Computed values

## NbON (No. 109), gap: HSE06, wavelength: 248, period: 100, width: 30, height: 150
r2SCAN with the gap of HSE06, with independent particles results
thin-film refractive index (n) at λ = 248 nm: 2.97
extinction coefficient κ of the film at a wavelength of 248 nm: 2.14

## In<sub>6</sub>ReO<sub>12</sub> (No. 148), gap: own, wavelength: 248, period: 100, width: 30, height: 150
r2SCAN with the gap of VASP's r2SCAN, with independent particles results
thin-film refractive index (n) at λ = 248 nm: 1.86
extinction coefficient κ of the film at a wavelength of 248 nm: 0.64